Calculated properties

- Ti4Mn3Cu (space group No. 47): DFT (r2SCAN) states at the Fermi level 1.00 per eV per atom